{"formula": "Cu3MnS4", "sg": "Pmn2_1, orthorhombic", "xc": "HSE06 hybrid DFT", "calculated Eg (one spin channel) [eV]": 2.78}
{"formula": "K2Zn3AcF12", "sg": "R-3m", "xc": "HSE06 hybrid DFT", "calculated Eg (one spin channel) [eV]": 7.64}
{"formula": "NaMnHfS4", "sg": "Cm, monoclinic", "xc": "HSE06 hybrid DFT", "calculated Eg (one spin channel) [eV]": 2.14}
{"formula": "Cs2BaTa6O3Br15", "sg": "P-31c, trigonal", "xc": "HSE06 hybrid DFT", "calculated Eg (one spin channel) [eV]": 2.41}
{"formula": "Ni2PaO6", "sg": "C2/m, monoclinic", "xc": "HSE06 hybrid DFT", "calculated Eg (one spin channel) [eV]": 3.18}
{"formula": "PtGaCrO6", "sg": "P4_2nm, tetragonal", "xc": "HSE06 hybrid DFT", "calculated Eg (one spin channel) [eV]": 3.13}
{"formula": "Ba5Ca2Nb3O15", "sg": "I4/m, tetragonal", "xc": "HSE06 hybrid DFT", "calculated Eg (one spin channel) [eV]": 4.60}
{"formula": "Ag2MgGaS4", "sg": "I-4", "xc": "HSE06 hybrid DFT", "calculated Eg (one spin channel) [eV]": 2.88}
{"formula": "Ni4FeS4", "sg": "I-42m, tetragonal", "xc": "HSE06 hybrid DFT", "calculated Eg (one spin channel) [eV]": 1.31}
{"formula": "Sr3MnN3", "sg": "P63/m", "xc": "HSE06 hybrid DFT", "calculated Eg (one spin channel) [eV]": 1.31}
{"formula": "Ag2Zn2F7", "sg": "Fd-3m, cubic", "xc": "HSE06 hybrid DFT", "calculated Eg (one spin channel) [eV]": 4.85}
{"formula": "Ag2HgAuF8", "sg": "P-1, triclinic", "xc": "HSE06 hybrid DFT", "calculated Eg (one spin channel) [eV]": 2.91}
{"formula": "NiGeAsO6", "sg": "P-31c", "xc": "HSE06 hybrid DFT", "calculated Eg (one spin channel) [eV]": 5.13}
{"formula": "Li3MnV2Se6", "sg": "C2/m", "xc": "HSE06 hybrid DFT", "calculated Eg (one spin channel) [eV]": 1.96}
{"formula": "Ca2AgMnCl8", "sg": "P2/m, monoclinic", "xc": "HSE06 hybrid DFT", "calculated Eg (one spin channel) [eV]": 5.47}
{"formula": "rocksalt AmS", "xc": "HSE06 hybrid DFT", "calculated Eg (one spin channel) [eV]": 3.45}
{"formula": "cubic SrRuO3", "xc": "HSE06 hybrid DFT", "calculated Eg (one spin channel) [eV]": 1.41}
{"formula": "TlPu3Br8", "sg": "R-3m, rhombohedral", "xc": "HSE06 hybrid DFT", "calculated Eg (one spin channel) [eV]": 5.01}
{"formula": "CsCu2NiCl8", "sg": "P-3", "xc": "HSE06 hybrid DFT", "calculated Eg (one spin channel) [eV]": 4.03}
{"formula": "AgCuPdO4", "sg": "Imma, orthorhombic", "xc": "HSE06 hybrid DFT", "calculated Eg (one spin channel) [eV]": 2.09}
{"formula": "Th3VN6", "sg": "Cmc21", "xc": "HSE06 hybrid DFT", "calculated Eg (one spin channel) [eV]": 3.54}
{"formula": "Cu2Mn3TiS8", "sg": "R-3m", "xc": "HSE06 hybrid DFT", "calculated Eg (one spin channel) [eV]": 1.04}
{"formula": "Ag3ThBr8", "sg": "R-3m, rhombohedral", "xc": "HSE06 hybrid DFT", "calculated Eg (one spin channel) [eV]": 4.31}
{"formula": "Na2CdInO4", "sg": "P2/m, monoclinic", "xc": "HSE06 hybrid DFT", "calculated Eg (one spin channel) [eV]": 3.89}